We ran PBEsol on RePd2Co [I4/mmm] (remark: without LO-TO splitting) and found that its highest Γ-point phonon frequency is 275 1/cm.
When CaIn2O4 [Cmcm] (+1% biaxial strain in the (100) plane) is calculated with HSE06 (remark: without LO-TO splitting), the highest Γ-point phonon frequency is 621 1/cm.
When ordered Zr1.5Ti0.5BiAs [P3m1] is calculated with PBEsol (remark: without LO-TO splitting), the highest Γ-point phonon frequency is 283 1/cm.
When CoNi2Ga3 [P4/mmm] (at 4 GPa) is calculated with HSE06 (remark: without LO-TO splitting), the highest Γ-point phonon frequency is 247 1/cm.
We ran r²SCAN+D3(BJ)-ATM on Al2WO6 [P-31m] (-1.2% biaxial strain in the (0001) plane) (remark: without LO-TO splitting) and found that its highest Γ-point phonon frequency is 900 1/cm.
When ordered MoGe0.5Sn0.5 [R-3m] is calculated with PET-OMat-S (machine-learned potential) (remark: without LO-TO splitting), the highest Γ-point phonon frequency is 311 1/cm.
When PdPbF6 (palladium lead fluoride) [R-3m] is calculated with N12 (remark: without LO-TO splitting), the highest Γ-point phonon frequency is 563 1/cm.
We ran r2SCAN on SrZrGe2O7 [C2] (remark: without LO-TO splitting) and found that its highest Γ-point phonon frequency is 870 1/cm.